- Ti3O5(SeO3) (No. 1), p-type carriers: r²SCAN with spin–orbit coupling thermopower S with 1e+18 carriers/cm³ at 300 K 697 μV/K, thermopower S with 1e+19 carriers/cm³ at 300 K 499 μV/K, thermopower S with 1e+20 carriers/cm³ at 300 K 304 μV/K, thermopower S with 1e+21 carriers/cm³ at 300 K 123 μV/K
- La2Y (No. 71): r2SCAN asymmetry parameter of the electric field gradient at La 0.72, asymmetry parameter of the electric field gradient at Y 0.05
- ScPd3 on GaP(001): r²SCAN with HSE06 band edges (remark: this method failed its lab check) electron Schottky barrier 0.99 eV, hole Schottky barrier 1.24 eV
- nickel gallium sulfide (No. 12): OFR2 largest atomic spin magnetic moment 1.272 μB
- Y4Ag2GaAl (No. 166): r2SCAN electric field gradient Vzz at Al -0.09 ×10²¹ V/m², asymmetry parameter of the electric field gradient at Al 0.00, magnitude of the Al quadrupole coupling constant 0.318 MHz, highest Al NQR frequency 0.095 MHz
- non-crystalline P-doped SiO2 (13 cation % P): r²SCAN+rVV10 (remark: a learned potential made the glass; the cells have voids) Cahill minimum lattice thermal conductivity at 300 K 0.99 W/(m K), Cahill-Pohl minimum thermal conductivity at high temperature 1.1 W/(m K), longitudinal sound velocity vl 5.55 km/s, shear sound velocity 3.38 km/s
- MgZr2Cu3 (No. 164): r2SCAN density of states at the Fermi level 0.53 per eV per atom
- AsTeSe (No. 12): r²SCAN with spin–orbit coupling (remark: The undoped crystal's own electrons and holes change the coefficient by 10 μV/K or more up to 10¹⁹ per cm³ at 600 K and up to 10¹⁹ at 900 K, and the second set's often at heavier doping and lower temperature too. Those values hang on the gap, and on giving electrons and holes the same relaxation time. r2SCAN usually makes a gap too narrow. HSE06 gives these bands a gap of 0.43 eV) intrinsic thermopower at 300 K 122 μV/K, intrinsic thermopower at 600 K 91 μV/K, intrinsic thermopower at 900 K 77 μV/K
- TlLa2AgS4 (No. 63): r²SCAN+rVV10 mean Bader charge on thallium atoms 0.66 e, mean Bader charge on silver atoms 0.28 e, mean Bader charge on lanthanum atoms 1.90 e, mean Bader charge on sulfur atoms -1.19 e
- Cs2RbCr2Cl7 (I4/mmm): HSE06 computed band-gap energy 0.50 eV
- Y3AlS6 (No. 36): r2SCAN mean Bader charge on yttrium atoms 2.05 e, mean Bader charge on aluminum atoms 2.35 e, mean Bader charge on sulfur atoms -1.42 e
- EuYF5 (No. 15): HSE06 computed band-gap energy 3.65 eV
- Cu4Al (No. 87): r2SCAN DOS within ~0.2 eV of EF 0.285 states/eV per atom
- LuGe2 (Cmcm): r2SCAN Lu 5d partial density of states at the Fermi level per eV per Lu atom 0.46, Lu 4f partial density of states at the Fermi level per eV per Lu atom 0.004, Ge 4s partial density of states at the Fermi level per eV per Ge atom 0.027, Ge 4p partial density of states at the Fermi level per eV per Ge atom 0.29
- YSc2Al3N6 (No. 164), sulfur substituting for nitrogen (next to 6 Al), site fraction 1/24: PET-OMat-S (machine-learned potential) energy of substitution 1.09 eV
- CsNaThO3 (P21/m): r2SCAN conduction-band density-of-states effective mass 0.59 m_e, electron effective density of states (Nc) at 300 K 1.1e+19 per cm³, ΔE to next CB 0.70 eV, hole effective mass 5.6 m_e, hole density-of-states effective mass 6.8 m_e, effective DOS Nv (T = 300 K) 4.5e+20 per cm³
- tetragonal Zr2Si(101) deposited on hexagonal Be(10-10): r²SCAN+rVV10 work of separation 2.90 J m-2, d_min (film–substrate) 2.28 Å, work function difference (Zr2Si minus Be) -1.16 eV
- Hf4ZrS9Te (P3m1): optB88-vdW DOS within ~0.4 eV of EF 0.180 states/eV per atom
- Mo2AlB2 (No. 59): r2SCAN signed distance to the hull of all other phases (positive above) 11 meV atom⁻¹, density of states at the Fermi level 0.28 per eV per atom
- Ni4Al(001) surface (No. 87), 7.1 Å thick film: PBEsol specific surface energy 2.58 J m-2
- Li2Cu3(SeO3)2(SeO4)2 (No. 15), 300 K: r2SCAN frequency below which phonons contribute 50% of κL in 100 nm grains 44 cm^-1, frequency below which phonons contribute 90% of κL in 100 nm grains 150 cm^-1
- CsMg4SbAs2 (No. 123): r²SCAN with spin–orbit coupling spin-splitting energy ΔE (VB) 0.00 meV, valence-band spin-splitting coefficient α 0.00 eV Å, spin splitting of the conduction band 0.00 meV, SOC-induced spin-splitting parameter α (conduction band) 0.00 eV Å
- magnesium orthosilicate (No. 164), 600 K: r2SCAN intragrain lattice thermal conductivity along a for a grain size of 100 nm 3.1 W/(m K), grain-interior phonon thermal conductivity parallel to b at 100 nm grain size 3.1 W/(m K), κL along c in a single 100 nm grain 6.4 W/(m K)
- FeV(PO4)2 (P1): HSE06 computed band-gap energy 1.74 eV
- Zr2Ir3In2 (No. 166): r2SCAN unscreened free-carrier plasma energy ħω_p 3.71 eV, minimum unscreened ħω_p over polarizations 3.47 eV, lowest plasmon energy 13.06 eV, total solar absorptance of an opaque surface 50 %, daylight transmission at 10 nm thickness 26 %, spectral width of the hyperbolic regime 0.00 eV
- Hf16Nb17Ge15 (No. 8): r2SCAN heat of formation -0.62 eV/atom
- Zr6AlC4 (No. 63): r2SCAN average interband ε₂ between 800 and 2500 nm 24
- Cu2InGaTe2Se2 (No. 5), nitrogen substituting for tellurium, at the chemical potential limit most favorable to the defect: r²SCAN+rVV10 with HSE06 band edges defect formation enthalpy with the Fermi energy at midgap 2.11 eV
- BaHgS2 (No. 26), structure relaxed with r2SCAN+rVV10: mBJ computed band-gap energy 1.84 eV
- TlAuS2 (P4bm): r2SCAN volume 25.4 Å^3/atom
- Ga5PAs4 (No. 119): r2SCAN lowest optical phonon frequency at Γ (imaginary shown as negative) 65.02 cm^-1
- NaAgAl2Te4 (I-4): r²SCAN+rVV10 conduction-band density-of-states effective mass 0.19 m_e, electron effective density of states (Nc) at 300 K 2e+18 per cm³, ΔE to next CB 0.41 eV, hole effective mass 0.98 m_e, hole density-of-states effective mass 1.1 m_e, effective DOS Nv (T = 300 K) 2.7e+19 per cm³